Simulation summary

compound  space group  theory  result
GeSnO4  P63mc, #186  DFT-r2SCAN  cell volume 293.3 Å³; number of formula units Z 2
Zn2P2S6 (zinc hexathiohypodiphosphate)  C2/m, #12  r²SCAN+D3  cell volume 393.0 Å³; number of atoms in the cell 20
Pt2InAl intermetallic  Pmmm, #47  DFT-r2SCAN  cell volume 64.40 Å³; number of formula units Z 1
SnHg2SiP4  I-4, #82  DFT-r2SCAN  cell volume (16 atoms) 371.6 Å³
Th3N4  R-3m  vdW-DF-cx  cell volume (hexagonal axes) 349.0 Å³; number of atoms in the cell 21; volume per atom 16.62 Å³
rubidium potassium scandium bromide RbK2ScBr6  R3, #146  vdW-DF2  cell volume (hexagonal axes) 1174 Å³; number of formula units Z 3
PbSn5S2Se2Te2  Amm2, #38  DFT-HSE06  cell volume (24 atoms) 692.6 Å³; volume per atom 28.86 Å³
aluminum chromium vanadium sulfide AlCrVS4  Pmc21, #26  DFT-r2SCAN  cell volume 265.6 Å³; number of atoms in the cell 14